Calculated properties

formula  space group  system  method  remark  result
Cr₂AlGaO₆  R3, #146  -  r²SCAN+U shifted to the HSE06 gap  -  long-wavelength refractive index 2.03; optical permittivity ε_opt 4.10; refractive index at 589 nm 2.07; birefringence Δn at long wavelengths 0.001; refractive-index anisotropy at 589 nm 0.003; reciprocal dispersive power 35
Si₄GeSn₃  Cmm2, #35  neutral Si vacancy (next to 1 Ge, 2 Si and 1 Sn), 32-atom supercell, referenced to the pure elements  mBEEF  doubtful: it includes the strain energy of another functional's geometry  defect formation enthalpy ΔHf 1.68 eV